First-principles data

Co8InO13 (No. 148) was studied in PBE+U (remark: another spin order may be lower), where its net moment equals 21.01 μB/formula unit.
PbRuSe4 (No. 65) was studied in vdW-DF-cx, where its total spin moment equals 0.00 μB per formula unit.
Li2MgPd (No. 225) was studied in DFT-PBE, where its magnetic moment equals 0.00 μB/formula unit.
spinel CuNi2S4 was studied in DFT (r2SCAN), where its magnetic moment per formula unit equals 1.00 μB.
Within r²SCAN+rVV10, C24H22N2O22V2 (No. 2) is found to have a net magnetic moment of 0.00 μB/formula unit.
Within DFT (r2SCAN), Ruddlesden–Popper Sr3Sn2O7 (No. 36) is found to have a net magnetic moment of 0.00 μB per formula unit.
Within r²SCAN+U, K2Mn2V9O17 (No. 1) (remark: the magnetic order is undecided) is found to have a net moment of 7.00 μB/formula unit.
Within DFT (LDA), GeCo (No. 221) is found to have a magnetic moment of 0.63 μB per formula unit.
Within hybrid DFT (HSE06), Mg4Co2GeO8 (No. 139) is found to have a total magnetization per formula unit of 0.00 Bohr magnetons.
ScIn2N3 (No. 164) was studied in DFT (r2SCAN), where its magnetic moment per formula unit equals 0.00 μB.
Within r²SCAN+rVV10, HgGaF5 (No. 15) is found to have a total spin moment of 0.00 μB per formula unit.
Within r²SCAN+rVV10, SrCCl (No. 164) is found to have a net moment of 0.00 μB/formula unit.